DFT results

According to r²SCAN, SrPtZn<sub>11</sub> (No. 12) has a permittivity at 633 nm (ε1) of -14 and a permittivity at 633 nm (ε2) of 20.
At the r²SCAN level, ScPt<sub>6</sub>Al (No. 123) shows a permittivity at 633 nm (ε1) of 9.5 and a permittivity at 633 nm (ε2) of 29.
At the r²SCAN level, Sn<sub>2</sub>TaNbSe<sub>4</sub> (No. 187) shows a permittivity at 633 nm (ε1) of 0.98 and a permittivity at 633 nm (ε2) of 11.
According to r²SCAN, PdAu (No. 10) has a permittivity at 633 nm (ε1) of -7.0 and a permittivity at 633 nm (ε2) of 18.
At the r²SCAN level, Ta<sub>4</sub>Nb<sub>4</sub>Rh (No. 139) shows a permittivity at 633 nm (ε1) of -10 and a permittivity at 633 nm (ε2) of 26.
At the r²SCAN level, ThSn2 (Cmcm) shows a permittivity at 633 nm (ε1) of 0.15 and a permittivity at 633 nm (ε2) of 22.
According to r²SCAN, CaYZn<sub>2</sub>Al<sub>2</sub> (No. 164) has a permittivity at 633 nm (ε1) of -2.2 and a permittivity at 633 nm (ε2) of 14.
According to r²SCAN, Cu3Si (P63/mmc) has a permittivity at 633 nm (ε1) of 0.30 and a permittivity at 633 nm (ε2) of 8.1.
At the r²SCAN level, Y<sub>2</sub>Pd<sub>3</sub>Al (No. 194) shows a permittivity at 633 nm (ε1) of -4.9 and a permittivity at 633 nm (ε2) of 22.
According to r²SCAN, Y<sub>3</sub>Cu<sub>4</sub>Zn<sub>2</sub> (No. 12) has a permittivity at 633 nm (ε1) of -14 and a permittivity at 633 nm (ε2) of 8.3.
At the r²SCAN level, Pt<sub>3</sub>Cu<sub>4</sub>Zn (No. 71) shows a permittivity at 633 nm (ε1) of -12 and a permittivity at 633 nm (ε2) of 24.
According to r²SCAN, LaPtAs (No. 194) has a permittivity at 633 nm (ε1) of 7.2 and a permittivity at 633 nm (ε2) of 17.